Compound; Space group; Functional; Highest principal refractive index n_max (1550 nm)
hexagonal GaInO3; P6_3/mmc, #194; r2SCAN with the gap of HSE06, with independent particles; 1.95